Simulation summary

Compound & Space group & Functional & States at the Fermi level [per eV per atom] \\
\hline
AuTiHfN & Cmcm & r²SCAN & 0.28 \\
IrCoCuO6 & P-1 & r2SCAN+U & 0.45 \\
Ir2Al5 & Cccm & r²SCAN & 0.22 \\
Co2Tm3Ge4 & C2/m & r²SCAN & 0.46 \\